Within SCAN, ordered Sn0.5Ge0.5S0.5Se1.5 (space group P3m1, no. 156) (remark: doubtful: the gap is so narrow that the bands may be inverted) is found to have an electron effective mass of 0.38 m₀.
ordered MoTe1.75Se0.25 (space group Cm, no. 8) (-3.6% biaxial strain in the (100) plane) was studied in r²SCAN (remark: doubtful), where its electron effective mass equals 0.44 m₀.
Within r²SCAN, Cs2AuAs (space group Cmcm, no. 63) is found to have an electron effective mass of 0.42 m₀.
CsZn2In2F7 (space group R32, no. 155) was studied in r²SCAN, where its electron effective mass equals 0.70 m₀.